First-principles data

1. PoBr2 (P21/c): perturbation theory for the dielectric response (r²SCAN) electronic dielectric constant used for the polaron calculation 6.59
2. kesterite Ag2ZnGeS4: r2SCAN electronic dielectric constant used for the polaron calculation 6.48, static dielectric constant used in the polaron calculation 9.2